Computed values

Compound, Space group, Case, Theory, Remark, Result
KScO2, R-3m, "F on O's site, in the growth that favours it most", r2SCAN with HSE06 band edges, further charges may be stable, defect formation energy at the valence band maximum (q = +1) -2.92 eV; defect formation energy at the valence band maximum (q = 0) 2.03 eV
ordered NbW0.5Mo0.5O4, No. 65, -, DFT-HSE06, -, maximum site-projected spin moment 2.176 μ_B